DFT results

DFT (r2SCAN) gives NiV₆Ge in Pm3̄ a stiffness coefficient c11 of 358 GPa, a stiffness coefficient c12 of 121 GPa and a stiffness coefficient c44 of 85.6 GPa.
DFT (r2SCAN) predicts that Pd₃IrLa₆ in P2₁/c has a Bader volume averaged over La sites of 27.4 Å3, a Bader volume averaged over Ir sites of 34.1 Å3 and a Bader volume averaged over Pd sites of 35.0 Å3.
r2SCAN with HSE06 band edges gives Li_{Ca} in dicalcium hexaborate in P2₁/c (at (0.42, 0.16, 0.64) on a 4e lattice site) (remark: further charges may be stable) a 300 K emission peak width (FWHM) for capture of a CBM electron by the 0 charge state of 0.96 eV.
r2SCAN+rVV10 gives C₈H₁₀CdClN₅O₂S₂ in P2₁ an atomic volume of 10.8 Å³/atom.